Computed values

When Fe₂Co₂Pd₃ (R3m) is calculated with r2SCAN, the unit cell volume (hexagonal axes, Z = 3) is 278.9 Å³. We ran r2SCAN on Cu₃O₄ (Pnnm) and found that its unit cell volume is 157.1 Å³ and its number of formula units Z is 2. We ran PBEsol on Zn₂PI (R3m) and found that its cell volume (hexagonal axes) is 301.3 Å³ and its number of formula units Z is 3. We ran r2SCAN+U+rVV10 on ScVO2Br2 (Pmm2) and found that its cell volume V (Z = 1) is 114.5 Å³ and its volume per atom is 19.09 Å³. We ran PET-OMAD-S (machine-learned potential) on HfMoCN (P3m1) and found that its unit cell volume is 42.79 Å³ and its number of atoms in the cell is 4. When AlInN₂ (P6̄m2) is calculated with PBE+D3(BJ), the unit cell volume is 69.55 Å³ and the number of formula units Z is 1. When ScN (P42/mnm) is calculated with HISS, the volume of the conventional unit cell is 117.6 Å³, the number of formula units Z is 4 and the volume per atom is 14.71 Å³. When LuInCl₆ (C2/c) is calculated with rev-vdW-DF2, the unit cell volume (32 atoms) is 877.2 Å³. We ran AM05 on Co2HfSi2 (I4/mmm) and found that its cell volume V (Z = 2) is 129.1 Å³. We ran r2SCAN on Ag₈SeCl₆ (R3̄) and found that its cell volume (hexagonal axes, Z = 3) is 979.6 Å³ and its volume per atom is 21.77 Å³. We ran r2SCAN+rVV10 on Sc₂Al₃N₅ (Imm2) and found that its volume of the unit cell is 236.5 Å³ and its number of atoms in the cell is 20. When LaYO₃ (lanthanum yttrium oxide) (P3̄m1) is calculated with PET-OMAD-S (machine-learned potential) (remark: doubtful: it relaxed to a cell whose proportions differ from the given one's by over 8%), the volume of the conventional unit cell (10 atoms) is 151.6 Å³ and the volume per atom is 15.16 Å³. When Ca₄N₂BrF (R3̄m) is calculated with r2SCAN, the cell volume V (hexagonal axes, Z = 3) is 426.0 Å³ and the volume per atom is 17.75 Å³. We ran rev-vdW-DF2 on SbPTe₃ (C2/m) and found that its cell volume (Z = 4) is 599.4 Å³. When Mo₃Be (Cmcm) is calculated with r2SCAN, the cell volume (Z = 4) is 217.6 Å³. When Hf2ZrNbO8 (P-4m2) is calculated with MACE-MPA-0 (machine-learned potential), the unit cell volume (12 atoms) is 135.5 Å³ and the volume per atom is 11.29 Å³.